Calculated properties

[r2SCAN] Tb4IrIn (F-43m): Tb 5d PDOS per atom integrated over occupied states = 2.1, band center ε_5d − EF of occupied Tb states = -1.73 eV, Ir 5d PDOS per atom integrated over occupied states = 8.1, band center ε_5d − EF of occupied Ir states = -2.80 eV, In 5s PDOS per atom integrated over occupied states = 1.1, band center ε_5s − EF of occupied In states = -5.75 eV
[r2SCAN] VFe2Co (F-43m): V 3d PDOS per atom integrated over occupied states = 4.0, band center ε_3d − EF of occupied V states = -2.45 eV, Fe 3d PDOS per atom integrated over occupied states = 6.7, band center ε_3d − EF of occupied Fe states = -2.84 eV, Co 3d PDOS per atom integrated over occupied states = 7.7, band center ε_3d − EF of occupied Co states = -3.01 eV
[r2SCAN] Sr3PuRe2N8 (P-3m1): Pu 6d PDOS per atom integrated over occupied states = 1.8, mean energy of the filled plutonium 6d states measured from the valence band edge = -3.88 eV, Pu 5f PDOS per atom integrated over occupied states = 5.0, mean energy of the filled plutonium 5f states measured from the valence band edge = -1.27 eV, Re 5d PDOS per atom integrated over occupied states = 4.2, mean energy of the filled rhenium 5d states measured from the valence band edge = -4.96 eV
[r2SCAN+U] Cu4OF6 (P42/nmc): Cu 3d PDOS per atom integrated over occupied states = 9.1, mean energy of the filled copper 3d states measured from the valence band edge = -2.69 eV, O 2p PDOS per atom integrated over occupied states = 5.2, mean energy of the filled oxygen 2p states measured from the valence band edge = -2.63 eV, F 2p PDOS per atom integrated over occupied states = 5.7, mean energy of the filled fluorine 2p states measured from the valence band edge = -2.92 eV
[r2SCAN] TiP3TeO12 (R3c): Ti 3d PDOS per atom integrated over occupied states = 1.9, band center ε_3d − EF of occupied Ti states = -5.72 eV, P 3p PDOS per atom integrated over occupied states = 1.0, band center ε_3p − EF of occupied P states = -6.95 eV, Te 5s PDOS per atom integrated over occupied states = 1.3, band center ε_5s − EF of occupied Te states = -9.89 eV
[r2SCAN] V6Mo5Ge (Immm): V 3d PDOS per atom integrated over occupied states = 3.9, band center ε_3d − EF of occupied V states = -1.81 eV, Mo 4d PDOS per atom integrated over occupied states = 5.4, band center ε_4d − EF of occupied Mo states = -2.31 eV, Ge 4s PDOS per atom integrated over occupied states = 1.4, band center ε_4s − EF of occupied Ge states = -9.77 eV
[r2SCAN] CaLa2Pt4Ge3 (P-4m2): La 5d PDOS per atom integrated over occupied states = 2.1, band center ε_5d − EF of occupied La states = -2.74 eV, La 4f PDOS per atom integrated over occupied states = 0.2, band center ε_4f − EF of occupied La states = -2.22 eV, Pt 5d PDOS per atom integrated over occupied states = 9.0, band center ε_5d − EF of occupied Pt states = -3.63 eV
[r2SCAN+rVV10] Y8PTe3Se3 (R-3m): Te 5p PDOS per atom integrated over occupied states = 4.5, band center ε_5p − EF of occupied Te states = -4.27 eV, Se 4p PDOS per atom integrated over occupied states = 4.5, band center ε_4p − EF of occupied Se states = -5.24 eV
[r2SCAN] Ba2Sr2Zn3 (R-3m): Ba 5p PDOS per atom integrated over occupied states = 6.0, band center ε_5p − EF of occupied Ba states = -14.37 eV, Zn 3d PDOS per atom integrated over occupied states = 10, band center ε_3d − EF of occupied Zn states = -7.18 eV
[r2SCAN] La6MgFe2 (Immm): La 5d PDOS per atom integrated over occupied states = 2.4, band center ε_5d − EF of occupied La states = -1.21 eV, La 4f PDOS per atom integrated over occupied states = 0.1, band center ε_4f − EF of occupied La states = -0.87 eV, Fe 3d PDOS per atom integrated over occupied states = 6.7, band center ε_3d − EF of occupied Fe states = -2.38 eV
[r2SCAN] VPd3 (I4/mmm): V 3d PDOS per atom integrated over occupied states = 3.7, band center ε_3d − EF of occupied V states = -1.85 eV, Pd 4d PDOS per atom integrated over occupied states = 9.3, band center ε_4d − EF of occupied Pd states = -3.17 eV
[r2SCAN+rVV10] Rb2AgAlSb2 (Ibam): Rb 4p PDOS per atom integrated over occupied states = 6.0, mean energy of the filled rubidium 4p states measured from the valence band edge = -12.26 eV, Ag 4d PDOS per atom integrated over occupied states = 9.9, mean energy of the filled silver 4d states measured from the valence band edge = -4.27 eV, Al 3p PDOS per atom integrated over occupied states = 2.0, Sb 5s PDOS per atom integrated over occupied states = 1.6
[r2SCAN] Sr2Mg2Cu (C2/c): Cu 3d PDOS per atom integrated over occupied states = 9.9, band center ε_3d − EF of occupied Cu states = -2.77 eV
[r2SCAN+rVV10] SrCaPb2Cl8 (P2/m): Pb 6s PDOS per atom integrated over occupied states = 2.0, mean energy of the filled lead 6s states measured from the valence band edge = -5.81 eV, Pb 6p PDOS per atom integrated over occupied states = 1.2, Cl 3p PDOS per atom integrated over occupied states = 5.6, mean energy of the filled chlorine 3p states measured from the valence band edge = -1.80 eV
[r2SCAN] Pd8Bi4Se (Pmm2): Se 4p PDOS per atom integrated over occupied states = 4.4, band center ε_4p − EF of occupied Se states = -4.10 eV
[r2SCAN] Zr3RhAu2Zn3 (P-62m): Zn 3d PDOS per atom integrated over occupied states = 9.9, band center ε_3d − EF of occupied Zn states = -7.28 eV
[r2SCAN+U] Pb2NiPuO8 (Cmmm): Pb 6s PDOS per atom integrated over occupied states = 0.9, mean energy of the filled lead 6s states measured from the valence band edge = -7.17 eV, Pb 6p PDOS per atom integrated over occupied states = 0.8, mean energy of the filled lead 6p states measured from the valence band edge = -3.61 eV, Ni 3d PDOS per atom integrated over occupied states = 8.2, mean energy of the filled nickel 3d states measured from the valence band edge = -2.57 eV
[r2SCAN] Sc4Hf3ZrN8 (R-3m): N 2p PDOS per atom integrated over occupied states = 4.2, band center ε_2p − EF of occupied N states = -4.96 eV
[r2SCAN+U+rVV10] C6H12MnO14P2 (P-1): P 3p PDOS per atom integrated over occupied states = 1.1, mean energy of the filled phosphorus 3p states measured from the valence band edge = -6.59 eV, O 2p PDOS per atom integrated over occupied states = 4.8, mean energy of the filled oxygen 2p states measured from the valence band edge = -4.73 eV
[r2SCAN] Y6Ni13Al4 (Im-3m): Y 4d PDOS per atom integrated over occupied states = 2.3, band center ε_4d − EF of occupied Y states = -2.65 eV, Ni 3d PDOS per atom integrated over occupied states = 8.9, band center ε_3d − EF of occupied Ni states = -2.07 eV, Al 3p PDOS per atom integrated over occupied states = 2.4, band center ε_3p − EF of occupied Al states = -3.28 eV
[r2SCAN+rVV10] IrCl4F6 (P21/c): Ir 5d PDOS per atom integrated over occupied states = 5.8, band center ε_5d − EF of occupied Ir states = -6.00 eV, Cl 3p PDOS per atom integrated over occupied states = 4.8, band center ε_3p − EF of occupied Cl states = -2.53 eV, F 2p PDOS per atom integrated over occupied states = 5.4, band center ε_2p − EF of occupied F states = -4.55 eV
[r2SCAN] Cs2Ce(PO4)2 (P-3m1): P 3p PDOS per atom integrated over occupied states = 1.0, mean energy of the filled phosphorus 3p states measured from the valence band edge = -4.51 eV, O 2p PDOS per atom integrated over occupied states = 4.9, mean energy of the filled oxygen 2p states measured from the valence band edge = -2.21 eV
[r2SCAN] MoIrZn (P4mm): Mo 4d PDOS per atom integrated over occupied states = 5.3, band center ε_4d − EF of occupied Mo states = -2.85 eV, Ir 5d PDOS per atom integrated over occupied states = 7.9, band center ε_5d − EF of occupied Ir states = -3.45 eV, Zn 3d PDOS per atom integrated over occupied states = 10, band center ε_3d − EF of occupied Zn states = -7.67 eV
[r2SCAN] Ni8SiAs2 (C2/m): Ni 3d PDOS per atom integrated over occupied states = 8.9, band center ε_3d − EF of occupied Ni states = -1.96 eV, Si 3p PDOS per atom integrated over occupied states = 3.2, band center ε_3p − EF of occupied Si states = -4.78 eV, As 4s PDOS per atom integrated over occupied states = 1.6, band center ε_4s − EF of occupied As states = -12.85 eV